DFT results

Within MACE-MPA-0 (machine-learned potential), RhPdNi2Ge2 (P4mm) is found to have a unit cell volume of 81.58 Å³ and a number of formula units Z of 1.
BaCuSn3 (I4mm) was studied in BEEF-vdW, where its unit cell volume equals 282.5 Å³ and its number of formula units Z equals 2.
Ba₂PbBr₃I₃ (P3, trigonal) was studied in HSE06 hybrid DFT, where its unit cell volume equals 652.5 Å³ and its number of formula units Z equals 2.
UO (Fm-3m) was studied in r2SCAN meta-GGA, where its unit cell volume equals 115.5 Å³, its number of atoms in the cell equals 8 and its volume per atom equals 14.44 Å³.